YHfCo2Zn [No. 44]; r2SCAN; DOS at the Fermi level (SOC included) 0.54 per eV per atom; binding energy per atom relative to free atoms (SOC included) 4.35 eV per atom
Pt6Cu5Ga [No. 71]; r2SCAN; DOS at the Fermi level (SOC included) 0.44 per eV per atom
Tl3Mn2HfSe6 [No. 12]; r2SCAN+rVV10; DOS at the Fermi level (SOC included) 0.31 per eV per atom
Ra2MgReO6 [Fm-3m]; r2SCAN; DOS at the Fermi level (SOC included) 0.31 per eV per atom
Ti6PtSb [No. 200]; r2SCAN; DOS at the Fermi level (SOC included) 0.74 per eV per atom
Tl2AcS8 [No. 12]; r2SCAN+rVV10; DOS at the Fermi level (SOC included) 0.24 per eV per atom
Zr5Si3Bi [No. 193]; r2SCAN; DOS at the Fermi level (SOC included) 0.37 per eV per atom
Li3AmP2 [No. 164]; r2SCAN; DOS at the Fermi level (SOC included) 0.44 per eV per atom
CaAg2Au4Ge [No. 166]; r2SCAN; DOS at the Fermi level (SOC included) 0.24 per eV per atom
Ba2CaPd4Bi3 [P-4m2]; r2SCAN+rVV10; DOS at the Fermi level (SOC included) 0.51 per eV per atom
Au2InTe [No. 123]; r2SCAN; DOS at the Fermi level (SOC included) 0.38 per eV per atom
LaHfGe [No. 139]; r2SCAN; DOS at the Fermi level (SOC included) 0.53 per eV per atom
Ti5Sn4 [No. 193]; r2SCAN; DOS at the Fermi level (SOC included) 0.47 per eV per atom
Zn11GaSn [No. 12]; r2SCAN; DOS at the Fermi level (SOC included) 0.29 per eV per atom
Ba3Ir4Zn2 [No. 12]; r2SCAN; DOS at the Fermi level (SOC included) 0.59 per eV per atom
Zr3PdPt2Zn2Al [No. 38]; r2SCAN; DOS at the Fermi level (SOC included) 0.56 per eV per atom
Na3Pa2NpSe6 [No. 12]; r2SCAN+rVV10; DOS at the Fermi level (SOC included) 0.35 per eV per atom
Sc4C2BiP [P-6m2]; r2SCAN; DOS at the Fermi level (SOC included) 0.16 per eV per atom
CoIr3 [No. 12]; r2SCAN; DOS at the Fermi level (SOC included) 0.81 per eV per atom; binding energy per atom relative to free atoms (SOC included) 5.95 eV per atom
Pt2VSe6 [P21/m]; r2SCAN+rVV10; DOS at the Fermi level (SOC included) 0.23 per eV per atom
MnIr6Al5 [No. 65]; r2SCAN; DOS at the Fermi level (SOC included) 0.14 per eV per atom; binding energy per atom relative to free atoms (SOC included) 5.89 eV per atom
La3Au2Al4 [C2/m]; r2SCAN; DOS at the Fermi level (SOC included) 0.73 per eV per atom
AuBrCl [No. 14]; r2SCAN+rVV10; DOS at the Fermi level (SOC included) 0.25 per eV per atom
Hf4ZrN6 [Cmcm]; r2SCAN; DOS at the Fermi level (SOC included) 0.23 per eV per atom; binding energy per atom relative to free atoms (SOC included) 7.19 eV per atom
Hf4NiZn3 [No. 123]; r2SCAN; DOS at the Fermi level (SOC included) 0.51 per eV per atom; binding energy per atom relative to free atoms (SOC included) 4.39 eV per atom
Sc7C2Bi3 [No. 65]; r2SCAN; DOS at the Fermi level (SOC included) 0.46 per eV per atom
MgRh2IrC [No. 123]; r2SCAN; DOS at the Fermi level (SOC included) 0.63 per eV per atom; binding energy per atom relative to free atoms (SOC included) 5.43 eV per atom
Ta4AlP [No. 124]; r2SCAN; DOS at the Fermi level (SOC included) 0.28 per eV per atom; binding energy per atom relative to free atoms (SOC included) 6.68 eV per atom
La4Zn3Sn [No. 166]; r2SCAN; DOS at the Fermi level (SOC included) 1.08 per eV per atom
AgBiIn4Se8 [R3m]; r2SCAN+rVV10; DOS at the Fermi level (SOC included) 0.03 per eV per atom
Y2FePt4Si3 [No. 115]; r2SCAN; DOS at the Fermi level (SOC included) 0.37 per eV per atom; binding energy per atom relative to free atoms (SOC included) 5.79 eV per atom
Ti4TaNb2 [No. 2]; r2SCAN; DOS at the Fermi level (SOC included) 1.42 per eV per atom; binding energy per atom relative to free atoms (SOC included) 5.49 eV per atom